Simulation summary

cubic Y-Mg-Pd-Cu compound YMgPdCu in F-43m by DFT (r2SCAN) -> wavelength (dip in reflectance) 440 nm, reflectance (dip in reflectance) 25 %
hexagonal Sc-Ir-In-Al compound Sc3IrIn2Al3 in P-62m by DFT (r2SCAN) -> wavelength (dip in reflectance) 420 nm, reflectance (dip in reflectance) 41 %
tetragonal Ti-Co-Rh compound Ti2CoRh in P4/mmm by DFT (r2SCAN) -> wavelength (dip in reflectance) 720 nm, reflectance (dip in reflectance) 45 %
hexagonal Ba-Ag-Bi compound BaAgBi in P-6m2 by r²SCAN+rVV10 -> wavelength (dip in reflectance) 450 nm, reflectance (dip in reflectance) 38 %
trigonal Ba3BiO9Sb2 in P-3m1 by DFT (r2SCAN) -> wavelength (dip in reflectance) 410 nm, reflectance (dip in reflectance) 8 %
tetragonal Ca-La-Pd compound CaLa2Pd2 in P4/mbm by DFT (r2SCAN) -> wavelength (dip in reflectance) 390 nm, reflectance (dip in reflectance) 38 %
hexagonal Sm-Zn compound SmZn5 in P6/mmm by DFT (r2SCAN) -> wavelength (dip in reflectance) 480 nm, reflectance (dip in reflectance) 52 %
rhombohedral Mg-Au-Zn compound Mg4Au2Zn in R-3m by DFT (r2SCAN) -> wavelength (dip in reflectance) 620 nm, reflectance (dip in reflectance) 70 %